Calculations on Mg on Sn's site in α-SnSe (space group Pnma) (in the growth that favours it most) with r2SCAN+rVV10 with HSE06 band edges yield an E_form at the VBM (q = 0) of 0.92 eV. With r2SCAN with HSE06 band edges, we obtain for H_i in Zn2SnSiN4 (space group Pmn2_1) (at the chemical potential limit most favorable to the defect) an E_form at the VBM (q = +1) of -0.41 eV, an E_form at the VBM (q = 0) of 2.12 eV and an E_form at the VBM (q = -1) of 5.28 eV.